{"compound": "Sb2SeTe2", "space_group": "#160", "system": "2D sheet, 3-layer slab", "method": "PBE+D3", "remark": "doubtful", "surface electron affinity [eV]": 4.0}
{"compound": "wurtzite SiGe", "system": "(11-20) facet, hydrogen-terminated film, 9.9 Å thick", "method": "DFT (PBE)", "surface electron affinity [eV]": 3.3}
{"compound": "Sb2Te3", "space_group": "#166", "system": "2D sheet, 2-layer slab", "method": "PBE+D3(BJ)", "surface electron affinity [eV]": 4.3}
{"compound": "BiSbSe2Te", "space_group": "#160", "system": "2D sheet, 2-layer slab", "method": "HSE06@PBE", "surface electron affinity [eV]": 4.5}
{"compound": "TiSnS4", "space_group": "C2/m", "system": "sheet, 2 layers", "method": "r2SCAN+rVV10", "surface electron affinity [eV]": 6.4}
{"compound": "WSSe", "system": "2D sheet, parallel bilayer, S-on-W stacking", "method": "HSE06@PBE", "remark": "doubtful", "electron affinity [eV]": 3.0}
{"compound": "WMoS4", "space_group": "C2/m", "system": "sheet, 2 layers", "method": "PBE+D3(BJ)", "surface electron affinity [eV]": 4.1}
{"compound": "LaLuO3", "space_group": "#156", "system": "(11-20) facet, t_film = 7.5 Å", "method": "PBE0@PBE", "surface electron affinity [eV]": 0.8}
{"compound": "HfZrO4", "space_group": "#14", "system": "(0 0 1) facet, t_film = 10.8 Å", "method": "DFT (PBEsol)", "surface electron affinity [eV]": 3.0}
{"compound": "KFeCl3", "space_group": "Pnma", "system": "(001) surface, 7.1 Å film", "method": "DFT (PBEsol)", "surface electron affinity [eV]": 3.9}
{"compound": "antifluorite K2Te", "system": "(1 1 1) facet, t_film = 4.8 Å", "method": "DFT (PBE)", "surface electron affinity [eV]": 1.5}
{"compound": "ScAlO3", "space_group": "#160", "system": "(11-20) facet, t_film = 11.2 Å", "method": "DFT (PBE)", "surface electron affinity [eV]": 2.6}
{"compound": "InGaN2", "space_group": "#8", "system": "(0 1 0) facet, t_film = 6.7 Å", "method": "r2SCAN+D3(BJ)-ATM", "surface electron affinity [eV]": 4.5}
{"compound": "alpha-SnO", "space_group": "P4/nmm", "system": "sheet, 3 layers", "lab value": "SnO (P4/nmm): surface electron affinity = 3.8 eV (printed film about 4 nm thick, UPS)", "method": "PBE+D3(BJ)", "surface electron affinity [eV]": 3.8}
{"compound": "InGaSe2", "space_group": "R3m", "system": "sheet, 4 layers", "method": "r2SCAN+D3(BJ)", "remark": "doubtful", "surface electron affinity [eV]": 5.0}
{"compound": "ZrPtS2Se2", "system": "2D sheet, in-plane εxx = εyy = +0.75%", "method": "DFT (PBEsol)", "remark": "doubtful", "electron affinity [eV]": 4.8}